Computed values

AgHg₆InSi₄O₄F₂₄ (C2, no. 5), treated as non-magnetic by r2SCAN → atomic volume 12.2 Å³ per atom
YAgO2 (P63/mmc) by r2SCAN → atomic volume 16.5 Å³ per atom